C<sub>15</sub>H<sub>12</sub>BF<sub>4</sub>N<sub>3</sub>O (space group #2) by r2SCAN+rVV10 -> main component V<sub>zz</sub> of the EFG tensor at B 0.25 ×10²¹ V/m², asymmetry parameter η of the B EFG tensor 0.20, absolute value of the nuclear quadrupole coupling constant of boron 0.250 MHz, position of the highest-frequency peak in the boron NQR spectrum 0.126 MHz, main component V<sub>zz</sub> of the EFG tensor at O -12.9 ×10²¹ V/m², asymmetry parameter η of the O EFG tensor 0.67
Li4NiFeO6 (space group C2) by r2SCAN+U -> main component V<sub>zz</sub> of the EFG tensor at Ni -0.63 ×10²¹ V/m², asymmetry parameter η of the Ni EFG tensor 0.96, absolute value of the nuclear quadrupole coupling constant of nickel 2.45 MHz, position of the highest-frequency peak in the nickel NQR spectrum 1.40 MHz, main component V<sub>zz</sub> of the EFG tensor at Fe 15.7 ×10²¹ V/m², asymmetry parameter η of the Fe EFG tensor 0.65
Ca8Al2Sn (space group Immm) by r2SCAN meta-GGA -> main component V<sub>zz</sub> of the EFG tensor at Al 1.33 ×10²¹ V/m², asymmetry parameter η of the Al EFG tensor 0.93, absolute value of the nuclear quadrupole coupling constant of aluminum 4.72 MHz, position of the highest-frequency peak in the aluminum NQR spectrum 1.26 MHz, main component V<sub>zz</sub> of the EFG tensor at Sn 6.95 ×10²¹ V/m², asymmetry parameter η of the Sn EFG tensor 0.16
Ag<sub>8</sub>LaTe<sub>6</sub> (space group #148) by r2SCAN+rVV10 -> main component V<sub>zz</sub> of the EFG tensor at La 0.43 ×10²¹ V/m², asymmetry parameter η of the La EFG tensor 0.00, absolute value of the nuclear quadrupole coupling constant of lanthanum 2.12 MHz, position of the highest-frequency peak in the lanthanum NQR spectrum 0.455 MHz, main component V<sub>zz</sub> of the EFG tensor at Te -18.6 ×10²¹ V/m², asymmetry parameter η of the Te EFG tensor 0.70